compound  symmetry  functional  theoretical gap slope with log volume [eV]  theoretical least direct gap slope with log volume [eV]
Bi₅LaO₉  Cm  r2SCAN meta-GGA  3.84  3.78